Task: estimate the r2SCAN+rVV10 result for La4PtAsS2 (#10).
Answer: imaginary part of the interband dielectric function at 3 eV 4.8 and imaginary part of the interband dielectric function at 5 eV 6.6

Task: estimate the AM05 result for Ti3Mo2C2N3 (#160) (pressure: 4 GPa).
Answer: mean density of states in a window of roughly ±0.2 eV centred on EF 0.435 states/eV per atom